Simulation summary

Formula, Symmetry, System, Functional, Maximum power factor per unit relaxation time (PF/τ) at 300 K [×10¹⁰ W/(m K² s)], Maximum power factor per unit relaxation time (PF/τ) at 600 K [×10¹⁰ W/(m K² s)], Maximum power factor per unit relaxation time (PF/τ) at 900 K [×10¹⁰ W/(m K² s)]
germanium difluoride, "Pnma, #62", holes, HSE06 with spin–orbit coupling, 11, 26, 36